Computed values

Formula  Symmetry  Theory  Result
Ca<sub>2</sub>YAl  P4mm  r2SCAN  Ca 3d PDOS at E<sub>F</sub> (states/eV/Ca atom) 0.44; Y 4d PDOS at E<sub>F</sub> (states/eV/Y atom) 0.97; Al 3p PDOS at E<sub>F</sub> (states/eV/Al atom) 0.29
Ho<sub>2</sub>Rh<sub>3</sub>Ge<sub>5</sub>  Ibam  r2SCAN  Ho 5d PDOS at E<sub>F</sub> (states/eV/Ho atom) 0.46; Rh 4d PDOS at E<sub>F</sub> (states/eV/Rh atom) 0.56; Ge 4s PDOS at E<sub>F</sub> (states/eV/Ge atom) 0.045; Ge 4p PDOS at E<sub>F</sub> (states/eV/Ge atom) 0.27
Co5ZnAl4  P4/mmm  r2SCAN  Co 3d PDOS at E<sub>F</sub> (states/eV/Co atom) 0.38; Zn 3d PDOS at E<sub>F</sub> (states/eV/Zn atom) 0.023; Al 3p PDOS at E<sub>F</sub> (states/eV/Al atom) 0.086
Tl<sub>2</sub>Cr<sub>2</sub>VSe<sub>6</sub>  C2/m  r2SCAN  Tl 6s PDOS at E<sub>F</sub> (states/eV/Tl atom) 0.059; Tl 6p PDOS at E<sub>F</sub> (states/eV/Tl atom) 0.025; Cr 3d PDOS at E<sub>F</sub> (states/eV/Cr atom) 0.13; V 3d PDOS at E<sub>F</sub> (states/eV/V atom) 0.95; Se 4p PDOS at E<sub>F</sub> (states/eV/Se atom) 0.29
CaScSe<sub>2</sub>  P4/nmm  r2SCAN  Ca 3d PDOS at E<sub>F</sub> (states/eV/Ca atom) 0.097; Sc 3d PDOS at E<sub>F</sub> (states/eV/Sc atom) 1.15; Se 4p PDOS at E<sub>F</sub> (states/eV/Se atom) 0.040
TiNbB<sub>4</sub>  P6/mmm  r2SCAN  Ti 3d PDOS at E<sub>F</sub> (states/eV/Ti atom) 0.55; Nb 4d PDOS at E<sub>F</sub> (states/eV/Nb atom) 0.56; B 2p PDOS at E<sub>F</sub> (states/eV/B atom) 0.066
ThRuHg  Cmcm  r2SCAN  Th 6d PDOS at E<sub>F</sub> (states/eV/Th atom) 0.45; Th 5f PDOS at E<sub>F</sub> (states/eV/Th atom) 0.16; Ru 4d PDOS at E<sub>F</sub> (states/eV/Ru atom) 0.39; Hg 5d PDOS at E<sub>F</sub> (states/eV/Hg atom) 0.007
MgHfSn<sub>2</sub>  R-3m  r2SCAN  Hf 5d PDOS at E<sub>F</sub> (states/eV/Hf atom) 0.69; Sn 5s PDOS at E<sub>F</sub> (states/eV/Sn atom) 0.030; Sn 5p PDOS at E<sub>F</sub> (states/eV/Sn atom) 0.24
Zr2CrCo3  R-3m  r2SCAN  Zr 4d PDOS at E<sub>F</sub> (states/eV/Zr atom) 0.63; Cr 3d PDOS at E<sub>F</sub> (states/eV/Cr atom) 0.87; Co 3d PDOS at E<sub>F</sub> (states/eV/Co atom) 0.56
MnNbTe<sub>5</sub>  Cmcm  r²SCAN+rVV10  Mn 3d PDOS at E<sub>F</sub> (states/eV/Mn atom) 0.17; Nb 4d PDOS at E<sub>F</sub> (states/eV/Nb atom) 0.24; Te 5s PDOS at E<sub>F</sub> (states/eV/Te atom) 0.008; Te 5p PDOS at E<sub>F</sub> (states/eV/Te atom) 0.21
La<sub>3</sub>Ga<sub>4</sub>Al<sub>2</sub>  C2/m  r2SCAN  La 5d PDOS at E<sub>F</sub> (states/eV/La atom) 0.89; La 4f PDOS at E<sub>F</sub> (states/eV/La atom) 0.058; Ga 4s PDOS at E<sub>F</sub> (states/eV/Ga atom) 0.009; Ga 4p PDOS at E<sub>F</sub> (states/eV/Ga atom) 0.19; Al 3p PDOS at E<sub>F</sub> (states/eV/Al atom) 0.24
Zr<sub>2</sub>NiSi  P2<sub>1</sub>/m  r2SCAN  Zr 4d PDOS at E<sub>F</sub> (states/eV/Zr atom) 1.03; Ni 3d PDOS at E<sub>F</sub> (states/eV/Ni atom) 0.53; Si 3p PDOS at E<sub>F</sub> (states/eV/Si atom) 0.28